First-principles data

With r²SCAN, we obtain for IrMn<sub>3</sub>Si (P2<sub>1</sub>3) a states at the Fermi level per eV per atom of its element (Mn 3d) of 0.43, a states at the Fermi level per eV per atom of its element (Ir 5d) of 0.22 and a states at the Fermi level per eV per atom of its element (Si 3p) of 0.16.